Calculated properties

Calculations on monoclinic LiYb(CO$_{3}$)$_{2}$ [C2/c, #15] with DFT-HSE06 yield a computed minimum direct band gap of 3.69 eV.

Calculations on CsBiCo2Cl8 [R-3] with DFT-HSE06 yield a computed minimum direct band gap of 4.11 eV and a computed band gap with SOC of 3.50 eV.